First-principles data

triclinic PbInTiI6 (space group P1)
functional: r2SCAN+U+rVV10
nearest neighbours (Ti–I): 2.77 Å
nearest neighbours (Pb–I): 3.15 Å
nearest neighbours (In–I): 3.34 Å

orthorhombic Cs2NaGaP2 (space group Ibam)
functional: r2SCAN+rVV10
nearest neighbours (Ga–P): 2.45 Å
nearest neighbours (Na–P): 2.89 Å
nearest neighbours (Cs–P): 3.46 Å

tetragonal Sc2Fe3Si5 (space group P4/mnc)
functional: r2SCAN meta-GGA
nearest neighbours (Fe–Si): 2.27 Å
nearest neighbours (Sc–Si): 2.64 Å

tetragonal ZrRhIn5 (space group P4/mmm)
functional: r2SCAN meta-GGA
nearest neighbours (Rh–In): 2.72 Å
nearest neighbours (In–In): 2.99 Å
nearest neighbours (Zr–In): 3.14 Å